Calculated properties

formula	symmetry	method	result
cubic sodium selenoantimonate	-	PBE+D3(BJ)	volume of the unit cell 405.9 Å³; number of atoms in the cell 16; volume per atom 25.37 Å³
hexagonal ZrPt3	-	r²SCAN	unit cell volume (16 atoms) 260.5 Å³
hexagonal hafnium diboride	-	SCAN	volume of the conventional unit cell (Z = 1) 29.29 Å³
SrBi2O4	C2/m	rev-vdW-DF2	conventional cell volume (Z = 4) 509.9 Å³; volume per atom 18.21 Å³